Values from experiment

As measured, I (298 K) is found to have a standard entropy of 6.982 k_B per atom.